Simulation summary

crystal & symmetry & functional & shortest Au–Zn bond length [Å] & shortest Ta–Zn bond length [Å] & nearest-neighbour spacing d(Ta–Ta) [Å] \\
\hline
ZnAuTa$_2$ & #35 & r2SCAN & 2.71 & 2.77 & 2.82 \\